First-principles data

Task: estimate the r2SCAN+rVV10 result for brucite (Mg(OH)$_{2}$).
Answer: effective mass of electrons 0.46 m₀

Task: estimate the r2SCAN+rVV10 result for Cs2SnSb2S6 (P-3).
Answer: effective mass of electrons 0.55 m₀

Q: What does HSE06 with spin-orbit coupling where it matters, over all directions give for HgGa$_{2}$Si$_{4}$Se$_{2}$ (P6$_{3}$/mmc, #194) (carriers: electrons)?
A: The effective mass of electrons is 0.39 m₀.

Task: estimate the r2SCAN+rVV10 result for C$_{32}$H$_{20}$Co$_{2}$N$_{2}$O$_{8}$ (C2/m, #12).
Answer: effective mass of electrons 4.80 m₀

Q: What does r2SCAN+rVV10 give for BaSrMgSb2 (Cmc21)?
A: The effective mass of electrons is 0.31 m₀.

Task: estimate the LDA result for AgAlS2 (P3m1) (+4.5% shear strain between [1-100] and [0001]) (remark: doubtful).
Answer: effective mass of electrons 0.37 m₀

Task: estimate the r2SCAN+rVV10 result for Rb$_{3}$YPu$_{2}$S$_{6}$ (C2/m, #12).
Answer: effective mass of electrons 39.00 m₀

Q: What does r2SCAN give for LiInZrS$_{4}$ (Imma, #74)?
A: The effective mass of electrons is 0.51 m₀.

Q: What does r2SCAN+rVV10 give for Tl$_{3}$Re$_{2}$OBr$_{10}$ (I4/mmm, #139)?
A: The effective mass of electrons is 4.70 m₀.

Q: What does r2SCAN give for CaCuP4O12 (C2/c)?
A: The effective mass of electrons is 35.00 m₀.

Task: estimate the r2SCAN result for Li$_{4}$MgReO$_{6}$ (C2, #5).
Answer: effective mass of electrons 4.80 m₀

Task: estimate the r2SCAN result for CaHfTi$_{2}$O$_{7}$ (P$\bar{1}$, #2).
Answer: effective mass of electrons 7.80 m₀